{"compound": "HfPtTi2S8", "space_group": "P3m1", "method": "LC-ωPBE", "calculated lowest direct bandgap [eV]": 5.515}
{"compound": "Sr₆SeS₅", "space_group": "C2/m, No. 12", "system": "La substituting for Sr (La(Sr)), site 4i at 0.25 0 0.75, in the growth that favours it most", "method": "r²SCAN+rVV10 with HSE06 band edges", "E_form (E_F at midgap) [eV]": -0.94}
{"compound": "Cu₂(PO₄)F", "space_group": "C2/c, No. 15", "method": "r2SCAN", "net spin moment [Bohr magnetons per atom]": 0.00}
{"compound": "ScAlO₃", "space_group": "P2₁/m, No. 11", "method": "PBEsol", "isotropic shear modulus μ (Hill approximation) [GPa]": 72.77, "Hill-averaged Young's modulus [GPa]": 188.6, "Voigt-Reuss-Hill Poisson ratio ν_VRH": 0.296, "aggregate compressional wave velocity V_P [km s⁻¹]": 8.627, "polycrystalline shear wave velocity [km s⁻¹]": 4.644, "experimental value": "ScAlO3 (perovskite, Pnma): shear modulus 140 GPa (isotropic aggregate), longitudinal speed of sound 10.08 km/s (isotropic aggregate), transverse speed of sound 5.72 km/s (isotropic aggregate)"}
{"compound": "HfV₃O₉", "space_group": "Cc, No. 9", "method": "r²SCAN+U", "incompressibility [GPa]": 37}
{"compound": "LaPdGe", "space_group": "P6̄m2, No. 187", "method": "r2SCAN", "shear modulus [GPa]": 22.2, "Young's modulus [GPa]": 61.0, "Poisson's ratio σ": 0.38, "crystal density [g/cm³]": 7.75, "hydrostatic bulk modulus [GPa]": 71.8, "elastic anisotropy (universal index)": 1.1}
{"compound": "In₁₂P₁₀S₃", "space_group": "R3, No. 146", "method": "r²SCAN+rVV10", "incompressibility [GPa]": 54}
{"compound": "ZrRuIrGa", "space_group": "F4̄3m, No. 216", "system": "(110) surface, outermost layer ZrRuIrGa, subsurface ZrRuIrGa", "method": "r2SCAN", "direction-averaged surface stress (tensile positive) [N/m]": 4.3}